First-principles data

## TaAl (space group P-6m2)
PET-OMAD-S (machine-learned potential) results
lowest ω_opt(Γ) (< 0 if imaginary): 194.5 cm⁻¹
αV/3 (300 K): 0.775 ppm/°C
basal-plane linear expansion coefficient α⊥ at 300 K: -2.330 ppm/°C
linear expansion coefficient α∥c at 300 K: 6.986 ppm/°C
macroscopic Grüneisen parameter at 300 K: 0.166
molar heat capacity at constant pressure and 300 K: 45.86 J/(mol K)
expt.: TaAl (phase not stated): linear thermal expansion coefficient 11.43 10⁻⁶/K

## PbMo₃ (space group Pm-3n, No. 223)
r²SCAN results
lowest ω_opt(Γ) (< 0 if imaginary): 70.65 cm⁻¹
αV/3 (300 K): 7.480 ppm/°C
macroscopic Grüneisen parameter at 300 K: 2.106
molar heat capacity at constant pressure and 300 K: 97.60 J/(mol K)
entropy S at T = 298.15 K: 135.64 J/(mol K)

## CdAs₂ (space group Pna2₁, No. 33)
PBEsol results
lowest ω_opt(Γ) (< 0 if imaginary): 37.89 cm⁻¹
αV/3 (300 K): 6.423 ppm/°C
macroscopic Grüneisen parameter at 300 K: 0.669
molar heat capacity at constant pressure and 300 K: 71.34 J/(mol K)
entropy S at T = 298.15 K: 116.85 J/(mol K)

## CaB₂C₂ (space group I4/mcm, No. 140)
PET-OMAD-S (machine-learned potential) results
lowest ω_opt(Γ) (< 0 if imaginary): 213.2 cm⁻¹
αV/3 (300 K): 6.725 ppm/°C
macroscopic Grüneisen parameter at 300 K: 0.999
molar heat capacity at constant pressure and 300 K: 69.60 J/(mol K)
entropy S at T = 298.15 K: 54.25 J/(mol K)

## CuWNi₂ (space group P4/mmm, No. 123)
PBEsol results
lowest ω_opt(Γ) (< 0 if imaginary): 136.0 cm⁻¹
αV/3 (300 K): 9.052 ppm/°C
macroscopic Grüneisen parameter at 300 K: 1.863
molar heat capacity at constant pressure and 300 K: 96.24 J/(mol K)
entropy S at T = 298.15 K: 123.84 J/(mol K)

## ZrGe (space group Cmcm, No. 63)
r²SCAN results
lowest ω_opt(Γ) (< 0 if imaginary): 102.5 cm⁻¹
αV/3 (300 K): 9.834 ppm/°C
macroscopic Grüneisen parameter at 300 K: 1.836
molar heat capacity at constant pressure and 300 K: 48.08 J/(mol K)
entropy S at T = 298.15 K: 62.96 J/(mol K)

## NbSn₂ScO₆ (space group Amm2, No. 38)
PET-OMAD-S (machine-learned potential) results
lowest ω_opt(Γ) (< 0 if imaginary): 64.82 cm⁻¹
αV/3 (300 K): 2.768 ppm/°C
macroscopic Grüneisen parameter at 300 K: 0.313
molar heat capacity at constant pressure and 300 K: 204.2 J/(mol K)
entropy S at T = 298.15 K: 242.3 J/(mol K)

## MgBa₂SeO₆ (space group Fm-3m, No. 225)
PET-OMAD-S (machine-learned potential) results
lowest ω_opt(Γ) (< 0 if imaginary): 130.9 cm⁻¹
αV/3 (300 K): 13.01 ppm/°C
macroscopic Grüneisen parameter at 300 K: 1.869
molar heat capacity at constant pressure and 300 K: 205.3 J/(mol K)
entropy S at T = 298.15 K: 208.0 J/(mol K)